DFT results

* hexagonal lithium peroxide (P6_3/mmc), -0.8% biaxial strain in the (0001) plane: HSE06+BSE binding energy of the lowest zero-momentum exciton 2.525 eV, EX (lowest bright state) 3.538 eV
* CdI2-type silicon disulfide (P-3m1), +0.5% uniaxial strain along [11-20]: HSE06+BSE binding energy of the lowest zero-momentum exciton 0.344 eV
* trigonal CsZnBiF6 (P312), -1% biaxial strain in the (10-10) plane: G0W0+BSE binding energy of the lowest zero-momentum exciton 1.799 eV, EX (lowest bright state) 6.307 eV, n at 589 nm including e–h interaction 1.533
* MgCN2 (P63/mmc): HSE06+BSE binding energy of the lowest zero-momentum exciton 1.260 eV, n at 589 nm including e–h interaction 1.930
* trigonal Yb2CN2O2 (P-3m1): HSE06+BSE binding energy of the lowest zero-momentum exciton 0.810 eV, n at 589 nm including e–h interaction 2.058
* monoclinic Mg3Nb2O8 (C2/m), -3% uniaxial strain along [100]: HSE06+BSE binding energy of the lowest zero-momentum exciton 1.706 eV, EX (lowest bright state) 4.709 eV, threshold energy for strong absorption (10 per micrometer) 5.193 eV, spectral reflectance at 589 nm 10.69 %, index of refraction at 589 nm 1.971
* cubic Fr2BaSrF6 (Fm-3m), +2% biaxial strain in the (111) plane: HSE06+BSE binding energy of the lowest zero-momentum exciton 1.007 eV, EX (lowest bright state) 6.390 eV, n at 589 nm including e–h interaction 1.560
* LiCN (Pnma), +3.6% shear strain between [001] and [010]: HSE06+BSE binding energy of the lowest zero-momentum exciton 3.434 eV, EX (lowest bright state) 3.965 eV, n at 589 nm including e–h interaction 1.516
* alarsite (aluminium arsenate), +1.5% biaxial strain in the (0001) plane, other dimensions held: HSE06+BSE binding energy of the lowest zero-momentum exciton 1.539 eV, EX (lowest bright state) 5.184 eV, n at 589 nm including e–h interaction 1.648; vs observed: unstrained AlAsO4 (trigonal, P3121): refractive index = 1.596 (at 589.6 nm)
* tetragonal BeO (beryllia) (P4_2/mnm), +2.4% biaxial strain in the (100) plane, other dimensions held: HSE06+BSE binding energy of the lowest zero-momentum exciton 0.685 eV, EX (lowest bright state) 7.937 eV, n at 589 nm including e–h interaction 1.766; vs observed: unstrained BeO (bromellite (wurtzite type), P63mc): refractive index = 1.719 (at 589 nm); unstrained BeO (wurtzite, P63mc): exciton binding energy = 175 meV
* CBrAs (R3m): HSE06+BSE binding energy of the lowest zero-momentum exciton 2.676 eV, EX (lowest bright state) 3.302 eV
* trigonal KInMo2O8 (P-3m1): HSE06+BSE binding energy of the lowest zero-momentum exciton 2.372 eV, EX (lowest bright state) 3.938 eV, n at 589 nm including e–h interaction 1.850
* LiNbO3-type zinc metatitanate (R3c): HSE06+BSE binding energy of the lowest zero-momentum exciton 0.566 eV, EX (lowest bright state) 4.201 eV, n at 589 nm including e–h interaction 2.331
* rhombohedral K2H6GeO6 (R-3): HSE06+BSE binding energy of the lowest zero-momentum exciton 1.075 eV, EX (lowest bright state) 5.325 eV, n at 589 nm including e–h interaction 1.670
* rhombohedral BaB2HfO6 (R-3), +2% uniaxial strain along [11-20]: HSE06+BSE binding energy of the lowest zero-momentum exciton 0.974 eV, n at 589 nm including e–h interaction 1.884
* triclinic C6H4INO2 (P-1), at 1.5 GPa: HSE06+BSE binding energy of the lowest zero-momentum exciton 0.904 eV, EX (lowest bright state) 2.690 eV
* zircon lutetium orthovanadate: HSE06+BSE (remark: doubtful) binding energy of the lowest zero-momentum exciton 1.056 eV, n at 589 nm including e–h interaction 2.199
* hexagonal Mg3CdO4 (P-6m2), on the lattice of Mg3ZnO4: HSE06+BSE binding energy of the lowest zero-momentum exciton 0.542 eV, EX (lowest bright state) 2.763 eV, n at 589 nm including e–h interaction 1.893
* orthorhombic K2TlCl3 (Immm), +1.5% biaxial strain in the (100) plane, other dimensions held: HSE06+BSE binding energy of the lowest zero-momentum exciton 1.189 eV, EX (lowest bright state) 3.771 eV, n at 589 nm including e–h interaction 1.966
* orthorhombic KTiF5 (Immm), on the lattice of KZrF5: HSE06+BSE binding energy of the lowest zero-momentum exciton 4.113 eV, EX (lowest bright state) 3.389 eV
* scheelite-type CaZnF4: HSE06+BSE binding energy of the lowest zero-momentum exciton 1.604 eV, EX (lowest bright state) 6.252 eV, n at 589 nm including e–h interaction 1.528; vs observed: refractive index = 1.465 (at 589 nm, in the basal plane)
* LaCl3 (P63/mmc): HSE06+BSE (remark: doubtful) binding energy of the lowest zero-momentum exciton 0.721 eV, EX (lowest bright state) 4.254 eV, n at 589 nm including e–h interaction 2.074; vs observed: LaCl3 (P63/m): refractive index = 1.9 (at 335 nm, at emission peak wavelength)
* delafossite YCuO2 (R-3m): HSE06+BSE binding energy of the lowest zero-momentum exciton 0.934 eV, EX (lowest bright state) 3.462 eV, n at 589 nm including e–h interaction 2.353
* monoclinic KLiF2 (C2/m): HSE06+BSE binding energy of the lowest zero-momentum exciton 1.927 eV, EX (lowest bright state) 6.290 eV, n at 589 nm including e–h interaction 1.459
* tetragonal PbF2 (lead difluoride) (P4_2/mnm): HSE06+BSE binding energy of the lowest zero-momentum exciton 0.715 eV, EX (lowest bright state) 4.354 eV, n at 589 nm including e–h interaction 1.994; vs observed: PbF2 (cubic, Fm-3m): refractive index = 1.818 (single crystal, at 400 nm)
* trigonal Gd2CN2O2 (P-3m1), -1.6% biaxial strain in the (0001) plane: HSE06+BSE (remark: doubtful) binding energy of the lowest zero-momentum exciton 0.687 eV, n at 589 nm including e–h interaction 2.056
* oxide argyrodite Li6PO5Br: HSE06+BSE binding energy of the lowest zero-momentum exciton 1.036 eV, EX (lowest bright state) 6.007 eV, n at 589 nm including e–h interaction 1.764
* double perovskite strontium aluminum niobate: HSE06+BSE binding energy of the lowest zero-momentum exciton 0.751 eV, n at 589 nm including e–h interaction 2.186
* CSe2 (Pbcn): HSE06+BSE binding energy of the lowest zero-momentum exciton 1.952 eV
* keatite (silicon dioxide), +1.5% uniaxial strain along [001]: HSE06+BSE binding energy of the lowest zero-momentum exciton 1.280 eV, n at 589 nm including e–h interaction 1.551; vs observed: unstrained SiO2 (amorphous): refractive index = 1.46 (infrared); unstrained SiO2 (α-quartz, P3121): exciton binding energy = 0.6 eV (single crystal, approximate, absorption edge minus first exciton peak)
* monoclinic Sn2HfF8 (C2/m): G0W0+BSE binding energy of the lowest zero-momentum exciton 1.176 eV, n at 589 nm including e–h interaction 1.732
* BaYF5 (P4/mmm), -2.25% biaxial strain in the (001) plane, other dimensions held: HSE06+BSE binding energy of the lowest zero-momentum exciton 1.174 eV, n at 589 nm including e–h interaction 1.700